DFT results

| Compound | Symmetry | Method | Result |
|---|---|---|---|
| Sc2CBr2 | P3m1 | r2SCAN+rVV10 | barrier to sliding 1.00 meV/Å² |
| TiTaS4 | Cm | r2SCAN+rVV10 | barrier to sliding 1.40 meV/Å²; barrier to sliding, at the harder gap if there are two 1.40 meV/Å² |
| zirconium monobromide | R-3m | r2SCAN+rVV10 | barrier to sliding 1.00 meV/Å² |
| Sc2AsI2 | R-3m | optB86b-vdW | barrier to sliding 1.11 meV/Å²; barrier to sliding, at the harder gap if there are two 1.11 meV/Å² |
| tin(IV) selenide | P-3c1 | optB86b-vdW | barrier to sliding 0.55 meV/Å²; barrier to sliding, at the harder gap if there are two 0.55 meV/Å² |
| Nb2CSe2 | R-3m | r2SCAN+rVV10 | barrier to sliding 2.61 meV/Å² |
| La2PI2 | P-3m1 | vdW-DF3-opt2 | barrier to sliding 1.52 meV/Å²; barrier to sliding, at the harder gap if there are two 1.52 meV/Å² |
| Nb2SiTe2 | R3m | r2SCAN+rVV10 | barrier to sliding 1.41 meV/Å² |